First-principles data

formula & symmetry & method & total spin moment [μB per formula unit] \\
\hline
HfSi2 (hafnium disilicide) & No. 129 & DFT-r2SCAN & 0.00 \\